DFT results

alpha-zirconium was studied in HSE06, where its unit cell volume equals 46.98 Å³ and its number of atoms in the cell equals 2. tetragonal ordered Nb4Al0.5Ga0.5Ge (P422) was studied in AM05, where its unit cell volume (12 atoms) equals 201.7 Å³. Within PBEsol, orthorhombic VNiGe (Pnma) is found to have a unit cell volume (Z = 4) of 151.5 Å³. orthorhombic ordered Zr3Mo1.5W0.5 (Amm2) was studied in PET-MAD-S 1.6 (machine-learned potential), where its unit cell volume (20 atoms) equals 398.8 Å³. monoclinic K2ScCrO4 (P2/m) was studied in r2SCAN+U, where its unit cell volume equals 102.6 Å³ and its number of formula units Z equals 1. Within BEEF-vdW, trigonal BaSnV2O8 (P-3m1) is found to have a unit cell volume (Z = 1) of 205.9 Å³. Within PBE, cubic In4Sb3N (P-43m) is found to have a unit cell volume of 242.0 Å³, a number of atoms in the cell of 8 and a volume per atom of 30.25 Å³. trigonal NbMoSe4 (P-3m1) was studied in GFN1-xTB (tight binding) (remark: doubtful: it relaxed to a cell whose proportions differ from the given one's by over 8%), where its unit cell volume (12 atoms) equals 225.1 Å³.